1. Ba2SrPd (#71): AM05 density of states within about 0.4 eV of the Fermi energy 0.774 states/eV per atom
2. PtZn (#59), keeping the PtAg lattice: DFT-r2SCAN density of states within about 0.4 eV of the Fermi energy 0.381 states/eV per atom
3. Ta2Re2S5Te3 (#156): DFT (LDA) density of states within about 0.4 eV of the Fermi energy 0.724 states/eV per atom
4. V2ReCuAs2 (#74): DFT (LDA) density of states within about 0.4 eV of the Fermi energy 0.556 states/eV per atom
5. Ba3ScTi2O9 (P-3m1), Bi substituting for Ti, 1 in 4: rMS-RPBEl density of states within about 0.4 eV of the Fermi energy 0.326 states/eV per atom, spin polarization ratio near the Fermi energy -28.26 %, total spin magnetic moment of the cell 0.983 Bohr magnetons, max. atomic spin moment m_s 0.172 Bohr magnetons
6. YCu3Al2 (#191): DFT-HSE06 density of states within about 0.4 eV of the Fermi energy 0.355 states/eV per atom
7. Mn14CrCo (#123), P = 8 GPa: DFT-r2SCAN density of states within about 0.4 eV of the Fermi energy 1.289 states/eV per atom
8. Hf4S3Se3Te2 (#156), neutral missing Hf atom (site 3 of 4), periodic cell with 36 atoms: r2SCAN+D3(BJ) density of states within about 0.4 eV of the Fermi energy 0.102 states/eV per atom
9. BaPtGaSn2 (#107), Y substituting for Ba, substitution level 1/5: DFT-PBEsol density of states within about 0.4 eV of the Fermi energy 0.319 states/eV per atom
10. Au2Co2TeO6 (#12), (010) in-plane biaxial strain of +4.5%, no out-of-plane cell relaxation: optB86b-vdW+SOC density of states within about 0.4 eV of the Fermi energy 0.532 states/eV per atom, max. atomic spin moment m_s 2.549 Bohr magnetons, largest orbital moment magnitude on any atom 0.232 Bohr magnetons
11. CoAg2Al2 (#107), In substituting for Al (12-fold site), substitution level 1/10: r2SCAN+rVV10 density of states within about 0.4 eV of the Fermi energy 0.373 states/eV per atom, spin polarization ratio near the Fermi energy -20.09 %, total spin magnetic moment of the cell 5.606 Bohr magnetons, max. atomic spin moment m_s 1.272 Bohr magnetons
12. BaAu3Ga (#107): DFT-HSE06 density of states within about 0.4 eV of the Fermi energy 0.363 states/eV per atom